Calculated properties

cubic Ba2PtHfO6 (space group Fm-3m, no. 225) by r2SCAN → Ba-projected mean phonon frequency 113 cm-1, Pt-projected mean phonon frequency 203 cm-1, Hf-projected mean phonon frequency 166 cm-1, O-projected mean phonon frequency 412 cm-1
monoclinic V3Sb2 (space group C2/m, no. 12) by r2SCAN → net spin moment 0.4 μB/atom
trigonal NiPd3In2 (space group P-3m1, no. 164) by PBEsol → density of states within about 0.2 eV of the Fermi energy 0.432 states/eV per atom, C11 225.1 GPa, C12 147.4 GPa, C13 90.43 GPa, C33 280.5 GPa, C44 24.16 GPa
Y2NiCoO6 (space group R-3) by r²SCAN+U → ΔEf -2.5 eV atom⁻¹
CrI2·2H2O (space group C2/m) by r²SCAN+U+rVV10 → Cr local moment 3.12 μ_B
Ba8MgAg2 (space group Cm) by r2SCAN → atomic volume 49 A^3/atom
monoclinic HfO2 (space group P21/c), C on O's site next to Ca on Hf's site by HSE06 (remark: the host may rearrange around C_O–Ca_Hf(+1)) → (+1/+2) charge transition level above the VBM 3.02 eV, (+1/+2) charge transition level below the CBM 2.67 eV, (0/+1) charge transition level above the VBM 3.43 eV, donor ionization energy (0/+1) 2.26 eV
6H SiC(10-10) with a SnS2(0001) overlayer, coincidence cell 3 by r²SCAN+rVV10 → smallest cross-interface atomic separation 1.79 Å, interface dipole potential step ΔV 0.528 eV
orthorhombic La3Ga4Ge4 (space group Immm, no. 71) by r2SCAN → ρλ along the worst axis 22.6 ×10⁻¹⁶ Ω m²
AlNO glass (atomic ratio Al:N:O = 42.9:14.3:42.9), europium-on-aluminum substitution, mean over sites, Fermi level at the valence band's top, against distorted bcc Eu and fcc Al by r2SCAN (remark: the same calculation in HSE06 failed its lab check in oxides; a learned potential made the glass) → formation energy for q = +1 1.65 eV, formation energy for q = 0 1.95 eV, formation energy for q = -1 4.20 eV
triclinic C14H20N2O (space group P-1, no. 2) by r²SCAN+rVV10 → 2p-projected electron count per N site in the occupied bands 3.1, N 2p-band center vs. VBM (occupied states) -4.74 eV
CdI2-type NiO2, oxygen interstitial, in equilibrium with the competing phases the host would decompose into by r²SCAN+rVV10 with HSE06 band edges (remark: further charges may be stable) → energy of defect formation with the Fermi level at the gap centre 1.64 eV
tetragonal In2BiP (space group P-4m2, no. 115) by PBEsol → calculated energy band gap 0.0 eV
Ni(111) coating on Hf-terminated SrHfO3(101) (orthorhombic perovskite type) by r²SCAN+rVV10 (remark: this method failed a lab check: a work of adhesion's change between two substrates) → interface separation energy 1.62 J m-2, work of adhesion Wad (at most 2γ_metal) 1.62 J m-2, wetting angle θ 110 degrees
Ba(AsF6)F (space group P-1) by r2SCAN → elastic constant C44 16.6 GPa, elastic constant C55 14.0 GPa, elastic constant C66 11.6 GPa, elastic constant C14 0.3 GPa, elastic constant C15 -1.8 GPa, elastic constant C16 -3.1 GPa
orthorhombic GeS2 (space group Fdd2, no. 43) by r2SCAN → lattice thermal conductivity along the most conductive direction at 300 K (BTE, r2SCAN) 1.24 W/(m K)
orthorhombic LaMg7Zn5 (space group Imm2, no. 44) by r2SCAN → interband ε2 at 3 eV 10, interband ε2 at 5 eV 2.8
BaMn2AsN2 (space group P-1) by r2SCAN → zz component of the Ba electric-field-gradient tensor in its principal axis system -12.6 ×10²¹ V/m², η of the EFG at Ba 0.82, abs(CQ) for Ba 72.2 MHz, highest Ba NQR frequency 39.9 MHz, zz component of the As electric-field-gradient tensor in its principal axis system -6.61 ×10²¹ V/m², η of the EFG at As 0.68
rhombohedral InGaO3 (space group R-3, no. 148), oxygen-site vacancy by DD-RSH-CAM (remark: further charges may be stable) → (+1/+2) charge transition level above the VBM 3.60 eV, (+1/+2) charge transition level below the CBM 0.89 eV, (0/+1) charge transition level above the VBM 3.69 eV, donor ionization energy (0/+1) 0.79 eV
monoclinic AgAuI2Cl2 (space group C2/c, no. 15) by r²SCAN+rVV10 → electron effective mass at 9° from the normal to the bc plane 0.73 m_0, electron effective mass in a direction tilted 9 degrees from the c axis 1.1 m_0, electron effective mass me* along the b direction 3.7 m_0
orthorhombic BaSrBiInS5 (space group Cmc2_1, no. 36) by r²SCAN+rVV10 → calculated energy band gap 1.9 eV
chalcopyrite CdGeAs2, cadmium on the germanium site, at the chemical potential limit most favorable to the defect by r²SCAN+rVV10 with HSE06 band edges (remark: further charges may be stable) → defect formation energy at the valence band maximum (q = -1) 1.57 eV, defect formation energy at the valence band maximum (q = -2) 1.85 eV
tetragonal HgBeSe2 (space group I-42d, no. 122), temperature: 300, bands: hse06, carriers: electrons, doping: 19 by strained cells' stresses (r²SCAN) → P-wave modulus M as provided to AMSET 103 GPa
orthorhombic W2Co3Ag3 (space group Amm2, no. 38), pressure: 5 GPa by MS2 → density of states within about 0.2 eV of the Fermi energy 0.974 states/eV per atom